Calculated properties

Compound & Symmetry & Functional & Result & expt. \\
\hline
LiLaNpO$_5$ & C2/c, No. 15 & r2SCAN+U & largest spin moment within a sphere 0.99 μB; mean spin splitting in the top 1 eV of filled states 0.025 eV; mean spin splitting in the bottom 1 eV of empty states 0.016 eV; best other order less best altermagnet -0.1 meV per magnetic atom & - \\
CoNbO$_6$Ta & P4$_2$nm, #102 & r2SCAN+U & largest spin moment within a sphere 2.62 μB; best other order less best altermagnet -3.5 meV per magnetic atom & - \\
NaFeS$_2$ & C2/m, No. 12 & r2SCAN+rVV10 & largest spin moment within a sphere 3.18 μB & - \\
CeGa$_6$ & P4/nbm, No. 125 & r2SCAN meta-GGA & largest spin moment within a sphere 1.00 μB & - \\
V$_2$O$_4$F & Cc, No. 9 & r2SCAN+U & largest spin moment within a sphere 0.70 μB; best other order less best altermagnet -1.0 meV per magnetic atom & - \\
Fe$_{10}$ZnAl$_5$ & I422, No. 97 & r2SCAN meta-GGA & largest spin moment within a sphere 2.74 μB; best other order less best altermagnet -231 meV per magnetic atom & - \\
BaGdFe2O5 & Pmma & r2SCAN+U & largest spin moment within a sphere 6.89 μB; best other order less best altermagnet -71 meV per magnetic atom & - \\
Cs$_3$AgCu$_2$Cl$_8$ & C2/m, No. 12 & r2SCAN+U+rVV10 & largest spin moment within a sphere 0.51 μB & - \\
F$_7$Fr$_2$U & C2/c, #15 & r2SCAN+U & largest spin moment within a sphere 0.87 μB & - \\
Cm$_2$MoN$_4$ & Fddd, No. 70 & r2SCAN meta-GGA & largest spin moment within a sphere 6.37 μB; best other order less best altermagnet -5.1 meV per magnetic atom & - \\
Cs$_2$FeCuH$_6$ & P-3m1, No. 164 & r2SCAN meta-GGA & largest spin moment within a sphere 0.97 μB & - \\
Fe$_2$TiO$_4$ & P2$_1$, No. 4 & r2SCAN+U & largest spin moment within a sphere 3.38 μB; best other order less best altermagnet -9.3 meV per magnetic atom & Fe2TiO4 (phase not stated): ordered moment = 4.2 μB (for Fe, 4.2 K) \\